## CsO in Immm
PBEsol results
cell volume V (8 atoms): 201.1 Å³

## PdNiSi2 in Pmm2
PBE results
remark: doubtful
cell volume (12 atoms): 158.0 Å³
volume per atom: 13.16 Å³

## YScRuAg in P4mm
PET-OMat-S (machine-learned potential) results
unit cell volume: 81.03 Å³
number of formula units Z: 1
volume per atom: 20.26 Å³

## CLi in Immm, No. 71
PET-MAD-S 1.6 (machine-learned potential) results
volume of the unit cell: 94.04 Å³
number of formula units Z: 4

## BCuHg2S4 in I-4, No. 82
SevenNet-l3i5 (machine-learned potential) results
unit cell volume (16 atoms): 318.6 Å³

## Al3Cu2ScZnZr2 in Amm2, No. 38
PET-OMAD-S (machine-learned potential) results
volume of the unit cell: 298.8 Å³
number of formula units Z: 2

## As4In5N in I-4m2, No. 119
GFN1-xTB (tight binding) results
unit cell volume: 502.0 Å³
number of atoms in the cell: 20

## SZr in P4/nmm, No. 129
PET-OMat-S (machine-learned potential) results
unit-cell volume (4 atoms): 72.33 Å³

## CoFe4Ni2Pt in P4/mmm, No. 123
MACE-MPA-0 (machine-learned potential) results
cell volume (Z = 1): 97.28 Å³

## NaMgBO3 in C2/c
r²SCAN results
unit cell volume (Z = 4): 237.4 Å³

## MnTe in P6_3/mmc, No. 194
PBEsol results
cell volume V (4 atoms): 85.95 Å³
volume per atom: 21.49 Å³

## Hf3PtS2Se6 in P2/m
r2SCAN+D3(BJ) results
cell volume: 283.1 Å³
number of formula units Z: 1

## KCuSc2Se4 in Cmcm
r2SCAN+rVV10 results
unit-cell volume (Z = 4): 725.1 Å³
volume per atom: 22.66 Å³

## Mg3Se2SnTe2 in R3m, No. 160
r²SCAN results
cell volume V (hexagonal axes): 600.7 Å³
number of atoms in the cell: 24
volume per atom: 25.03 Å³

## GeSiTe3 in P-1, No. 2
r2SCAN+D4 results
unit cell volume (Z = 2): 352.3 Å³
volume per atom: 35.23 Å³

## AlCF2NaO3 in Imma, No. 74
r²SCAN results
volume of the conventional unit cell (32 atoms): 397.4 Å³